Computed values

monoclinic Y4In2O (yttrium indium oxide) (P2_1/m); r2SCAN; unit cell volume 370.3 Å³; number of formula units Z 2; volume per atom 26.45 Å³
monoclinic Ba-Ca-Ag compound Ba2Ca3Ag2 (C2/m); r2SCAN+SOC; unit cell volume 543.2 Å³; number of atoms in the cell 14
Ba2TaNO3 (Cmcm); SevenNet-0 (machine-learned potential); unit cell volume (Z = 4) 469.4 Å³
rock-salt CsH (Fm-3m); r2SCAN; unit cell volume 259.5 Å³; number of atoms in the cell 8